First-principles data

| compound | space group | functional | net spin magnetic moment including spin–orbit interaction [μB per formula unit] |
|---|---|---|---|
| Ba8Bi3Sb2 | Cmmm | r2SCAN+rVV10 | 0.84 |
| Y6CTe2 | P21/c | r2SCAN+rVV10 | 1.40 |
| Sr12MgAu5 | Immm | r2SCAN meta-GGA | 0.44 |
| La6CBi2 | Fm-3m | r2SCAN+rVV10 | 1.90 |
| CaBi7Ti6O24 | P1 | r2SCAN meta-GGA | 1.00 |
| K2MgPu3O12 | P-1 | r2SCAN+U | 1.89 |
| Y2ZnSn | P21/m | r2SCAN meta-GGA | 0.56 |
| PaPu2F12 | C2/m | r2SCAN+U | 8.66 |